Simulation summary

According to r2SCAN+D3(BJ), a neutral V_{N} center (site 2 of 4) in Y4Sc3InN8 [P2/m] (32-site supercell, all Δμ = 0 relative to the elemental phases) has an energy of formation of 4.26 eV.
At the rVV10 level, a neutral V_{Ti} center in TiPtTe4 [P-3m1] (24-site supercell, all Δμ = 0 relative to the elemental phases) shows an energy of formation of 2.65 eV.
At the r2SCAN level, a neutral V_{Al} center in LaAgAl [Pnma] (Al-rich conditions) shows an energy of formation of 1.25 eV.
At the HSE06 level, a neutral Ni vacancy (next to 8 Al, 5 Ni and 1 Pt) in PtNi3Al4 [I4/mmm] (32-atom cell, from the pure elements) (remark: doubtful: it includes the strain energy of another functional's geometry) shows an energy of formation of 1.18 eV.
According to BEEF-vdW, a neutral V_{Al} center in YGaAl2 [P4/mmm] (32-site supercell, all Δμ = 0 relative to the elemental phases) (remark: doubtful: it includes the strain energy of another functional's geometry) has an energy of formation of 0.94 eV.
At the vdW-DF-cx level, a neutral V_{Li} center (site 3 of 3) in Li3LuBr6 [C2] (30-site supercell, all Δμ = 0 relative to the elemental phases) (remark: doubtful: it includes the strain energy of another functional's geometry) shows an energy of formation of 4.06 eV.
At the r2SCAN level, a neutral Co-on-Sb antisite in CoNiInSb [Pmma] (32-atom cell, from the pure elements) shows an energy of formation of 2.29 eV.
At the optB88-vdW level, a neutral Zr_{i} center in Zr2Zn3 [P4/mbm] (30-atom simulation cell, Zr-rich chemical potentials) (remark: doubtful: it includes the strain energy of another functional's geometry) shows an energy of formation of 0.94 eV.
According to HSE06, a neutral V_{Na} center (next to 2 Cl and 4 H) in Na5HCl4 [I4/mmm] (30-site supercell, all Δμ = 0 relative to the elemental phases) (remark: doubtful: it includes the strain energy of another functional's geometry) has an energy of formation of 2.99 eV.
At the PBEsol level, a neutral Al_{Ti} center (site 2 of 5) in Ti5Cu3Al2 [P3m1] (40-site supercell, all Δμ = 0 relative to the elemental phases) shows an energy of formation of -1.06 eV.
According to LDA, a neutral S_{Mo} center (next to 2 Se and 4 Te) in Mo4SSe4Te3 [Cm] (24-site supercell, all Δμ = 0 relative to the elemental phases) (remark: doubtful: it includes the strain energy of another functional's geometry) has an energy of formation of 3.20 eV.
At the HSE06 level, a neutral V_{O} center (site 1 of 2) in RuAgBi2O6 [R3] (30-site supercell, all Δμ = 0 relative to the elemental phases) (remark: doubtful: it includes the strain energy of another functional's geometry) shows an energy of formation of 2.25 eV.
According to rSCAN, a neutral Ge_{Ag} center in CaAg2Ge2 [I4/mmm] (25-site supercell, all Δμ = 0 relative to the elemental phases) (remark: doubtful: it includes the strain energy of another functional's geometry) has an energy of formation of 0.35 eV.
According to r2SCAN, a neutral Cu vacancy in Cu2O [Cmcm] (site 4c at 0 0.31 0.25, Cu-rich) has an energy of formation of 0.13 eV.
At the r2SCAN+rVV10 level, a neutral V_{As} center in Ga4SbAs3 [P-43m] (As-rich conditions) shows an energy of formation of 3.19 eV.
At the r2SCAN-L level, a neutral Ti_{Zr} center in Zr2TiNi4Sb4 [I-42m] (33-site supercell, all Δμ = 0 relative to the elemental phases) (remark: doubtful: it includes the strain energy of another functional's geometry) shows an energy of formation of 0.35 eV.